Simulation summary

| Formula | Space group | Functional | Result |
|---|---|---|---|
| BaZnGa | P-1, triclinic | DFT-r2SCAN | imaginary dielectric function ε2 (interband only) at 0.5 eV 25; imaginary dielectric function ε2 (interband only) at 0.75 eV 25; imaginary dielectric function ε2 (interband only) at 1 eV 20; imaginary dielectric function ε2 (interband only) at 1.25 eV 16; imaginary dielectric function ε2 (interband only) at 1.5 eV 15; imaginary dielectric function ε2 (interband only) at 2 eV 17 |
| Y3Mg2RhIr2Sn | Amm2, orthorhombic | DFT-r2SCAN | imaginary dielectric function ε2 (interband only) at 3 eV 14; imaginary dielectric function ε2 (interband only) at 5 eV 7.0 |
| Pd5In | C2/m, monoclinic | DFT-r2SCAN | imaginary dielectric function ε2 (interband only) at 3 eV 10; imaginary dielectric function ε2 (interband only) at 5 eV 5.6 |
| Ca4Ag2Au | R-3m, rhombohedral | DFT-r2SCAN | imaginary dielectric function ε2 (interband only) at 3 eV 4.5; imaginary dielectric function ε2 (interband only) at 5 eV 2.6 |